Calculated properties

formula, symmetry, theory, result
HfWSi2, P2_1/m, GGA-PBEsol, cell volume V (8 atoms) 122.7 Å³; volume per atom 15.34 Å³
Rh7Ac3Li2, R-3m, r2SCAN meta-GGA, cell volume V (hexagonal axes) 670.7 Å³; number of atoms in the cell 36; volume per atom 18.63 Å³
KHS, R3m, HSE06 hybrid DFT, "cell volume V (hexagonal axes, Z = 3) 214.0 Å³"
Al14BeSiC12, Cm, SCAN, cell volume V (Z = 2) 618.8 Å³